- monolayer Bi2Te3 on Ag(110): r2SCAN+rVV10 with HSE06 band edges (remark: this method failed a lab check: a barrier's change between two contacts, against spectra) barrier height ΦBp 1.49 eV
- crystalline VW/Al2O3 stack, interfacial oxygen 4.5 nm⁻²: r2SCAN with HSE06 band edges (remark: a learned potential made the glass; doubtful) barrier height ΦBp 3.964 eV
- Si0.8Hf0.2O2/4H-SiC interface: r2SCAN with hybrid band edges (remark: a learned potential made the glass) valence-band edge of 4H-SiC above that of Si0.8Hf0.2O2 3.42 eV
- CrRu/Al2O3 stack: r2SCAN with HSE06 band edges (remark: a learned potential made the glass; doubtful) barrier height ΦBp 4.14 eV
- Ga0.6La0.4O1.5/4H-SiC interface: r2SCAN with hybrid band edges (remark: a learned potential made the glass) valence-band edge of 4H-SiC above that of Ga0.6La0.4O1.5 2.227 eV
- crystalline Ti3YN4/HfO2 stack, interfacial oxygen 7 nm⁻²: r2SCAN with HSE06 band edges (remark: a learned potential made the glass; doubtful) barrier height ΦBp 2.671 eV
- crystalline W3Lu/Al2O3 stack: r2SCAN with HSE06 band edges (remark: a learned potential made the glass; doubtful) barrier height ΦBp 4.379 eV
- Mo3Co/SiO2 stack: r2SCAN with HSE06 band edges (remark: a learned potential made the glass; doubtful) barrier height ΦBp 5.096 eV